At the r²SCAN level, cobalt substituting for iron (next to 8 Ni and 4 Pt) in Fe3Pt2Ni7 (No. 115) (8.33% Co doping) (remark: doubtful: the differences between the cells may be largely numerical noise or rounding) shows an average distance from the dopant site to its 12 nearest neighbors of 2.578 angstrom.